Calculated properties

Formula & Symmetry & Theory & Volume-normalised absorption cross-section of a small spherical particle in water over 400–700 nm [μm²/μm³] & Volume-normalised absorption cross-section of a small spherical particle in water over 700–1350 nm [μm²/μm³] \\
\hline
YScPt2Ga4 & Amm2 & r2SCAN meta-GGA & 15 & 5.5 \\
RhP3 & Im-3 & r2SCAN meta-GGA & 3.4 & 0.38 \\
Pd1 Si2 Sn1 Sr1 & No. 107 & r2SCAN meta-GGA & 14 & 6.2 \\
In1 Mn1 Ni4 & No. 216 & r2SCAN meta-GGA & 20 & 4.5 \\
Ba6 Br2 S3 Se1 & No. 12 & r2SCAN+rVV10 & 1.9 & 34 \\
TiPd2Pt3 & Cmmm & r2SCAN meta-GGA & 8.6 & 3.6 \\
Au2 Ba1 Sb2 Sc1 & No. 164 & r2SCAN+rVV10 & 16 & 4.3 \\
Cr3RhN & Pm-3m & r2SCAN meta-GGA & 15 & 4.6 \\
Pd2 Sn1 Te3 & No. 164 & r2SCAN+rVV10 & 15 & 3.6 \\
Au1 Pd1 Sn2 Sr1 & No. 129 & r2SCAN meta-GGA & 31 & 5.2 \\
Nb5Se2S2 & C2/m & r2SCAN meta-GGA & 15 & 5.6 \\
Ga3 Mg1 Sr2 & No. 69 & r2SCAN meta-GGA & 23 & 5.0 \\
Mg7Zr2 & P-31m & r2SCAN meta-GGA & 11 & 3.5 \\
Ag3 Al1 Ca2 Sn4 & No. 115 & r2SCAN meta-GGA & 12 & 6.4 \\
V6MnIn & Pm-3 & r2SCAN meta-GGA & 12 & 3.1 \\
RhNb3Te6 & P6322 & r2SCAN meta-GGA & 11 & 4.9 \\
As2 La1 Pt2 Sr1 & No. 164 & r2SCAN meta-GGA & 18 & 6.2 \\
Mg2 N6 Sc1 Ta3 & No. 12 & r2SCAN meta-GGA & 27 & 8.4 \\
Hf2 Ir5 Sn1 & No. 55 & r2SCAN meta-GGA & 7.6 & 3.0 \\
Y2IrCu2 & C2/c & r2SCAN meta-GGA & 15 & 6.1 \\
La1 Pd2 Sc1 & No. 166 & r2SCAN meta-GGA & 20 & 5.6 \\
Li2 Mg1 Pb1 & No. 225 & r2SCAN meta-GGA & 6.8 & 6.1 \\
Mg2NiIn2 & Ibam & r2SCAN meta-GGA & 14 & 3.2 \\
Y2Zn5Sn & Cmcm & r2SCAN meta-GGA & 14 & 5.0 \\